Computed values

Q: What does DFT-PBEsol give for Co$_4$Ge$_3$Li$_3$Ni$_2$ in Imm2?
A: The cell volume V (Z = 2) is 255.5 Å³.

Task: estimate the DFT-PBE result for CsLaO$_{12}$P$_4$ in P2$_1$.
Answer: unit-cell volume 611.3 Å³ and number of formula units Z 2